compound; symmetry; theory; result
Ba₂Pt₃CuSn₄; P4̄m2; PET-OMAD-S (machine-learned potential); volume of the unit cell (Z = 1) 235.4 Å³
CrNiRh; Cmcm; DFT (r2SCAN); unit cell volume (Z = 4) 149.8 Å³
Ba₃TcO₆; C2/m; DFT (r2SCAN); "unit cell volume (Z = 2) 335.8 Å³; volume per atom 16.79 Å³"
YSeS; P4/nmm; DFT-PBEsol; unit cell volume (Z = 2) 123.1 Å³
Ni₃TeO₆; P2₁/c; r²SCAN+U; "unit cell volume (Z = 2) 206.8 Å³; volume per atom 10.34 Å³"
ZrSi₃O₈; Fmm2; DFT-PBE; volume of the unit cell (48 atoms) 1003 Å³
TiNbSi₂As₂; P4mm; hybrid DFT (HSE06); "unit cell volume 93.98 Å³; number of atoms in the cell 6"
V₂CoNi; I4/mmm; OFR2; "conventional cell volume 91.04 Å³; number of atoms in the cell 8; volume per atom 11.38 Å³"
C16H22Se8; P-1; rVV10; "cell volume (46 atoms) 593.2 Å³; volume per atom 12.89 Å³"
Hf2ZrTiSe8; C2/m; r²SCAN+D3(BJ); "unit cell volume 601.6 Å³; number of formula units Z 2"
Ba₂CN₂BrCl; Cm; WC; "unit cell volume 352.6 Å³; number of atoms in the cell 14; volume per atom 25.18 Å³"
InAl5N5Sb; P3m1; DFT-PBEsol; cell volume V (12 atoms) 161.5 Å³
Ga₄Al₄NAs₇; R3m; DFT-PBEsol; "unit cell volume (hexagonal axes) 1021 Å³; number of formula units Z 3; volume per atom 21.28 Å³"
Zr₆AlGaN₂; Amm2; DFT-PBEsol; cell volume (20 atoms) 337.6 Å³
W₃Pd; Pm3̄n; rSCAN; "unit cell volume 124.6 Å³; number of formula units Z 2; volume per atom 15.58 Å³"
Nb3S4; P63/m; r²SCAN+rVV10; "unit-cell volume 269.6 Å³; number of formula units Z 2; volume per atom 19.26 Å³"
HfMo₃O₈; Immm; SevenNet-l3i5 (machine-learned potential); "unit cell volume (Z = 2) 296.1 Å³; volume per atom 12.34 Å³"
Sn(SO₄)F₂; P2₁/c; r²SCAN+rVV10; "volume of the unit cell 378.9 Å³; number of atoms in the cell 32; volume per atom 11.84 Å³"
Pd₂GaSb; Pmn2₁; DFT (LDA); unit-cell volume (Z = 2) 135.9 Å³
BaSr₃Pd; I4mm; HSE03; unit cell volume (10 atoms) 485.1 Å³
SnTaS₄; P3m1; r²SCAN+D3(BJ); "unit cell volume 127.9 Å³; number of formula units Z 1; volume per atom 21.32 Å³"
In₂S; P31m; r²SCAN+rVV10; "volume of the unit cell 222.7 Å³; number of atoms in the cell 9"
LaPd₂Pt₂Ag; Imm2; hybrid DFT (HSE06); "unit cell volume 221.3 Å³; number of formula units Z 2"
Ti₂SiGeN₄O₂; P1; DFT-PBEsol; cell volume V (10 atoms) 148.0 Å³